First-principles data

When BaGd2PdO5 (space group P4/mbm) (at 600 K) is calculated with DFT (r2SCAN), the third-order force as a percentage of the second-order force for classical thermal displacements is 21, the Γ_4ph as a percentage of Γ_total for heat-carrying phonons is 17 and the percent of lattice heat conduction due to interband phonon tunneling is 31.
We ran DFT (r2SCAN) on ScAlWO6 (space group P-31c) (T = 600 K) and found that its third-order force as a percentage of the second-order force for classical thermal displacements is 19, its Γ_4ph as a percentage of Γ_total for heat-carrying phonons is 7 and its percent of lattice heat conduction due to interband phonon tunneling is 22.
When AgCu2SbSe4 (space group I-42m) (T = 300 K) is calculated with DFT (r2SCAN), the third-order force as a percentage of the second-order force for classical thermal displacements is 26, the Γ_4ph as a percentage of Γ_total for heat-carrying phonons is 28 and the percent of lattice heat conduction due to interband phonon tunneling is 10.
We ran DFT (r2SCAN) on SrB2O4 (space group P2_1/c) (T = 300 K) and found that its third-order force as a percentage of the second-order force for classical thermal displacements is 10, its Γ_4ph as a percentage of Γ_total for heat-carrying phonons is 5 and its percent of lattice heat conduction due to interband phonon tunneling is 5.
When YSiTe3 (space group P-31m) (T = 300 K) is calculated with r²SCAN+rVV10, the third-order force as a percentage of the second-order force for classical thermal displacements is 19, the Γ_4ph as a percentage of Γ_total for heat-carrying phonons is 8 and the percent of lattice heat conduction due to interband phonon tunneling is 2.
When Ba2ScInS5 (space group Cmc2_1) (T = 600 K) is calculated with r²SCAN+rVV10, the third-order force as a percentage of the second-order force for classical thermal displacements is 29, the Γ_4ph as a percentage of Γ_total for heat-carrying phonons is 11 and the percent of lattice heat conduction due to interband phonon tunneling is 19.
When GaCr5Se8 (space group F-43m) (T = 300 K) is calculated with DFT (r2SCAN), the third-order force as a percentage of the second-order force for classical thermal displacements is 18, the Γ_4ph as a percentage of Γ_total for heat-carrying phonons is 4 and the percent of lattice heat conduction due to interband phonon tunneling is 2.
When Co2FeF6 (space group P4_2/mnm) (T = 300 K) is calculated with r²SCAN+U, the third-order force as a percentage of the second-order force for classical thermal displacements is 22, the Γ_4ph as a percentage of Γ_total for heat-carrying phonons is 13 and the percent of lattice heat conduction due to interband phonon tunneling is 9.
We ran DFT (r2SCAN) on PdAlCr4S8 (space group I-4m2) (T = 300 K) and found that its third-order force as a percentage of the second-order force for classical thermal displacements is 17, its Γ_4ph as a percentage of Γ_total for heat-carrying phonons is 4 and its percent of lattice heat conduction due to interband phonon tunneling is 2.
When NiCN2 (space group P6_3/mmc) (T = 300 K) is calculated with DFT (r2SCAN), the third-order force as a percentage of the second-order force for classical thermal displacements is 15, the Γ_4ph as a percentage of Γ_total for heat-carrying phonons is 11 and the percent of lattice heat conduction due to interband phonon tunneling is 2.
We ran DFT (r2SCAN) on Ba3Sc2MoO9 (space group P-3m1) (T = 600 K) and found that its third-order force as a percentage of the second-order force for classical thermal displacements is 20, its Γ_4ph as a percentage of Γ_total for heat-carrying phonons is 15 and its percent of lattice heat conduction due to interband phonon tunneling is 26.
When CdIn4Sb4Se (space group R3m) (T = 300 K) is calculated with r²SCAN+rVV10, the third-order force as a percentage of the second-order force for classical thermal displacements is 20, the Γ_4ph as a percentage of Γ_total for heat-carrying phonons is 23 and the percent of lattice heat conduction due to interband phonon tunneling is 2.